Computed values

CaCo2MnO6 (#188) / r2SCAN / total magnetic moment: 3.0 μB per formula unit
Na3La2CeTe6 (#12) / r2SCAN+rVV10 / net moment per formula unit: 0.00 μB
Ca3Ti2N6 (C2/m) / r2SCAN / net magnetic moment per formula unit: 0.00 μB
EuIr2GeSi (#107) / r2SCAN / total magnetic moment: 6.90 μB/formula unit
Rb2PtBr4 (#123) / rev-vdW-DF2 / total spin moment: 0.00 μB per formula unit
Cu3Sb(PO4)4 (#6) / r2SCAN / magnetic moment: 0.00 μB per formula unit
Hg3SeS2 (#5) / r2SCAN+D4 / total spin moment: 0.00 μB/formula unit
SrCr2F10 (#5) / PBE+U / magnetic moment per formula unit: 0.00 μB